DFT results

Calculations on monoclinic C15H14O6 (P21) with r2SCAN+rVV10 yield an electron effective mass of 9.30 m_e.
Calculations on Li2MnTiSe4 (P2/m) with r2SCAN yield a principal EFG component Vzz at the Mn site of 1.64 ×10²¹ V/m², a (Vxx − Vyy)/Vzz at the Mn site of 0.21, an absolute value of the nuclear quadrupole coupling constant of manganese of 13.1 MHz, a highest Mn NQR frequency of 3.90 MHz, a principal EFG component Vzz at the Ti site of 1.07 ×10²¹ V/m² and a (Vxx − Vyy)/Vzz at the Ti site of 0.22.
With r2SCAN, we obtain for trigonal MgAlIO6 (P-31c) a conduction-band effective mass parallel to the ab plane of 0.55 m_e and an electron effective mass along the c axis of 0.79 m_e.
With r2SCAN, we obtain for tetragonal HfZr4C4 (I4/m) a principal EFG component Vzz at the Hf site of 48.3 ×10²¹ V/m², a (Vxx − Vyy)/Vzz at the Hf site of 0.00, an absolute value of the nuclear quadrupole coupling constant of hafnium of 3936 MHz, a highest Hf NQR frequency of 844 MHz, a principal EFG component Vzz at the Zr site of 6.34 ×10²¹ V/m² and a (Vxx − Vyy)/Vzz at the Zr site of 0.17.
With r2SCAN+rVV10, we obtain for orthorhombic rubidium tetrathiophosphate (Rb3PS4) (Pnma) (remark: without LO-TO splitting) a highest optical phonon frequency at Γ of 563 cm⁻¹.
With r2SCAN+U, we obtain for trigonal NaPuVCl6 (P-31c) a minimum V–Cl interatomic distance of 2.51 Å, a minimum Pu–Cl interatomic distance of 2.74 Å and a minimum Na–Cl interatomic distance of 2.85 Å.
With r2SCAN, we obtain for trigonal SrScPuO6 (P-31c) a bulk modulus B of 87 GPa.
Calculations on monoclinic Ca2GaTaO6 (C2/m) with r2SCAN (remark: has imaginary modes; without LO-TO splitting) yield a highest optical phonon frequency at Γ of 847 cm⁻¹.
Calculations on CeReCl7 (P42/mmc) with HSE06 yield a volume per atom of 35.4 A^3/atom.
Calculations on hexagonal HfMoNi6 (P-6m2) with r2SCAN yield an elastic stiffness C11 of 366 GPa, an elastic stiffness C12 of 164 GPa, an elastic stiffness C13 of 145 GPa, an elastic stiffness C33 of 389 GPa and an elastic stiffness C44 of 70.6 GPa.
Calculations on cubic Rb2AgGdF6 (Fm-3m) with r2SCAN yield a convex hull distance ΔE_hull of 73 meV per atom, an E_coh of 4.49 eV/atom and a crystal density of 4.71 g cm⁻³.
Calculations on tetragonal Au2CuIn (I-4m2) with r2SCAN yield an In 5p orbital occupancy per atom of 2.5 and a DOS-weighted average of E − EF over occupied In 5p states of -4.18 eV.
With Boltzmann equation in r2SCAN, we obtain for tetragonal MgMnTeO6 (P42nm) (temperature: 300) (remark: without scattering by spins) an average lattice thermal conductivity at 300 K (r2SCAN) of 25.9 W/(m·K), a smallest principal value of the lattice thermal conductivity tensor at 300 K from the Boltzmann transport equation with r²SCAN of 23.71 W/(m·K) and a ratio of largest to smallest principal lattice thermal conductivity at 300 K from the phonon Boltzmann equation at the r²SCAN level of 1.28.
With r2SCAN+rVV10, we obtain for Si0.9Ge0.1O2 glass (remark: a learned potential made the glass; this method failed its lab check; its conductivities tend to be low) an Allen–Feldman (AF) thermal conductivity at T = 300 K of 0.869 W/(m·K) and a thermal diffusivity coefficient at 300 K of 0.532 mm²/s.
Calculations on hexagonal ZrPtGa (P-62c) with r2SCAN yield a crystal density of 11.23 g cm⁻³, an energy relative to the most stable decomposition products of -86 meV per atom, an E_coh of 5.82 eV/atom and a total DOS at the Fermi energy of 0.36 per eV per atom.
Calculations on orthorhombic ordered Ga0.5Al0.5As0.75Sb0.25 (Fmm2) with PBEsol yield a speed of sound (longitudinal, polycrystalline) of 4.995 km/s, a transverse wave speed cT in a polycrystalline solid of 2.852 km/s and a Debye temperature ΘD from the average sound velocity of 326.3 K.